Calculated properties

Q: What does r2SCAN meta-GGA give for Ba$_2$MgPt$_4$Ga$_3$ (P$\bar{4}$m2, #115)?
A: The L* is 80, the a* value is -2, the colour coordinate b* is 14 and the CIELAB chroma is 14.

Task: estimate the MACE-MPA-0 (machine-learned potential) result for the MgSc$_5$Ni$_4$(110) surface (P4/mmm, #123) (8.9 Å slab).
Answer: γ$_{surf}$ 1.0 J m-2

Task: estimate the r2SCAN+rVV10 result for Ba3SbBO3 (P63/mmc) (at 600 K).
Answer: 100 × F$_{cubic}$/F$_{harmonic}$ at classical thermal displacements 23, percentage contribution of four-phonon processes to the scattering of heat-carrying phonons 15 and tunnelling contribution as a percentage of thermal conductivity 17

Q: What does r2SCAN+rVV10 give for CuZnSn2As4 (I-4)?
A: The density of states at the Fermi level is 0.33 per eV per atom.

Q: What does r2SCAN meta-GGA give for CrNiSi (P$\bar{6}$2m, #189)?
A: The electric field gradient V$_{zz}$ at Cr is 0.88 ×10²¹ V/m², the asymmetry parameter η of the Cr EFG tensor is 0.51, the abs(C$_Q$) for Cr is 3.21 MHz, the position of the highest-frequency peak in the chromium NQR spectrum is 1.67 MHz, the electric field gradient V$_{zz}$ at Ni is -1.48 ×10²¹ V/m² and the asymmetry parameter η of the Ni EFG tensor is 0.87.

Q: What does r2SCAN meta-GGA give for Pd7Pt2 (P-31m)?
A: The saturation magnetic polarisation J$_s$ is 0.31 T and the Fermi-level spin polarization is -47 %.

Q: What does LAK give for A15 V$_3$Si (Pm$\bar{3}$n, #223)?
A: The formation energy is -0.4 eV atom⁻¹.
In experiments on it, the formation enthalpy is -36 kcal/mol (298 K).

Task: estimate the r2SCAN meta-GGA result for UCr4C4 (I4/m).
Answer: density of states at the Fermi level 0.37 per eV per atom

Task: estimate the r2SCAN+rVV10 result for RbCa$_2$PuCl$_8$ (P2/m, #10).
Answer: Pu-site μ$_{spin}$ magnitude (incl. SOC) 4.55 μ_B and net spin moment with SOC 4.86 μB per formula unit

Q: What does r2SCAN meta-GGA give for Sb in place of Si at the interface of NiSi(212) on Si(001) (1.69×10¹⁴ per cm²) (remark: the contact is strongly strained; the reference site may not be converged; a lone dopant may differ; an idealized interface; this method failed its lab check)?
A: The segregation energy relative to bulk silicon is -0.94 eV, the bulk-to-interface segregation energy ΔE$_{seg}$ (NiSi bulk reference) is -1.24 eV and the dopant energy difference (NiSi interior minus Si interior) is 0.30 eV.

Task: estimate the r2SCAN meta-GGA result for LaAu3Zn4 (P4/mmm).
Answer: real dielectric function ε$_1$(633 nm) -13 and imaginary part of the dielectric function at 633 nm 12

Task: estimate the r2SCAN meta-GGA result for a neutral vacant Ag site in AgGaO$_2$ (Pna2$_1$, #33) (silver chemical potential at its upper limit).
Answer: formation energy before geometry optimization 1.52 eV and net moment change 1 μ_B

Task: estimate the r2SCAN+rVV10 result for LaGaSe$_2$ (R$\bar{3}$m, #166).
Answer: rigidity modulus 21 GPa and elastic modulus 54 GPa

Q: What does r2SCAN+rVV10 give for C$_{31}$H$_{26}$N$_2$O$_4$S$_2$ (P1, #1)?
A: The theoretical E$_g$ is 1.0 eV.

Task: estimate the r2SCAN meta-GGA result for Y3Ni7Si2 (R-3m).
Answer: average volume per atom 14 Å3/atom

Q: What does r2SCAN meta-GGA give for Mg6ZnBi (Amm2)?
A: The number of electrons per f.u. not assigned to any atom is 2.21.

Q: What does r2SCAN meta-GGA give for BiScS2 (R-3m)?
A: The abs(C$_Q$) for Sc is 2.56 MHz, the position of the highest-frequency peak in the scandium NQR spectrum is 0.548 MHz, the electric field gradient V$_{zz}$ at S is 5.77 ×10²¹ V/m², the asymmetry parameter η of the S EFG tensor is 0.00, the abs(C$_Q$) for S is 9.68 MHz and the position of the highest-frequency peak in the sulfur NQR spectrum is 4.84 MHz.

Task: estimate the r2SCAN meta-GGA result for La$_2$Ni$_4$GeSb$_3$ (P$\bar{4}$m2, #115).
Answer: density of states at the Fermi energy including spin-orbit interaction 0.49 per eV per atom

Q: What does HSE06 hybrid DFT give for K3CuTe2 (R-3c)?
A: The theoretical E$_g$ is 2.9 eV.

Task: estimate the r2SCAN meta-GGA result for Y2IrPt3Al4 (P-4m2).
Answer: spectral width of the indefinite-permittivity range 0.00 eV and mean interband ε″ (800–2500 nm) 34

Q: What does r2SCAN meta-GGA give for RbNaN$_4$ (I4$_1$/amd, #141)?
A: The daylight transmission at 10 nm thickness is 99 %, the spectral width of the indefinite-permittivity range is 0.44 eV and the mean interband ε″ (800–2500 nm) is 6.4.

Q: What does r2SCAN meta-GGA give for Ti$_4$Nb$_4$Al (Fmmm, #69)?
A: The stiffness matrix element C$_{11}$ is 167 GPa, the stiffness matrix element C$_{12}$ is 111 GPa, the stiffness matrix element C$_{13}$ is 95.1 GPa, the stiffness matrix element C$_{22}$ is 162 GPa, the stiffness matrix element C$_{23}$ is 102 GPa and the stiffness matrix element C$_{33}$ is 193 GPa.

Q: What does r2SCAN+rVV10 give for CsSnAs (C2/m, #12)?
A: The effective mass of electrons is 0.07 m0.

Q: What does HISS give for In replacing Ag in Ta$_8$Ag (I4/mmm, #139) (1 in every 5 substituted)?
A: The near-Fermi-level density of states (DOS, window half-width ≈ 0.4 eV) is 0.655 states/eV per atom.

Task: estimate the r2SCAN meta-GGA result for an isolated sheet of Sb4SSeTe4 (+2% uniaxial strain along the shortest lattice vector, other dimensions fixed) (remark: doubtful).
Answer: VBM depth below vacuum 5.2 eV

Task: estimate the r2SCAN meta-GGA result for Sr$_{21}$La$_6$O$_{26}$ (Imm2, #44).
Answer: magnetization M 0.0 Bohr magnetons per atom

Task: estimate the r2SCAN with HSE06 band edges result for Sn replacing Bi in triclinic BiNbO$_4$ (Wyckoff 2i, at 0.22 0.17 0.13 in direct coordinates).
Answer: zero-phonon line for hole capture in charge state -1 2.08 eV, Franck–Condon relaxation energy on hole trapping by the -1 charge state 0.90 eV, avg. phonon energy (h⁺ capture at q = -1) 55 meV, lower bound on the electron–phonon coupling strength (Huang–Rhys S) for hole capture at defect charge -1 16.3 and PL band maximum ħω_max for radiative capture of a VBM hole in charge state -1 1.18 eV

Q: What does HSE06+SOC give for p-type carriers in BaIr$_2$B$_2$ (I4/mmm, #139)?
A: The thermoelectric power at 300 K and a carrier density of 1e+18 cm⁻³ is 3 μV K⁻¹, the thermoelectric power at 300 K and a carrier density of 1e+19 cm⁻³ is 3 μV K⁻¹, the thermoelectric power at 300 K and a carrier density of 1e+20 cm⁻³ is 3 μV K⁻¹ and the thermoelectric power at 300 K and a carrier density of 1e+21 cm⁻³ is 1 μV K⁻¹.

Task: estimate the r2SCAN meta-GGA result for EuAlF$_6$ (Fm$\bar{3}$m, #225).
Answer: average volume per atom 16 Å3/atom

Task: estimate the r2SCAN meta-GGA result for ScCo$_3$C (Pm$\bar{3}$m, #221).
Answer: maximum phonon wavenumber 683 1/cm, phonon band centre 280 1/cm, Debye temperature from the mean lattice vibrational frequency 537 K, width of the widest forbidden frequency range between phonon bands 241 1/cm, zero-point energy (ZPE) 52.0 meV atom⁻¹ and isochoric specific heat capacity (298 K) 0.448 J g⁻¹ K⁻¹

Q: What does r2SCAN+rVV10 give for K2Mn2C12O12·2H2O (P21/c)?
A: The stiffness matrix element C$_{44}$ is 8.8 GPa, the stiffness matrix element C$_{55}$ is 22.8 GPa, the stiffness matrix element C$_{66}$ is 15.8 GPa, the stiffness matrix element C$_{15}$ is -4.4 GPa, the stiffness matrix element C$_{25}$ is 2.9 GPa and the stiffness matrix element C$_{35}$ is 3.2 GPa.

Task: estimate the r2SCAN+rVV10 result for Rb2Li2ZrTe4 (C222).
Answer: Pugh's ductility index (B/G) 1.72, longitudinal wave velocity 2.62 km s⁻¹, transverse sound velocity 1.50 km s⁻¹, Debye-averaged speed of sound 1.66 km s⁻¹, Debye temperature T$_D$ 151 K and glass limit of κ$_{lat}$ 0.29 W/m·K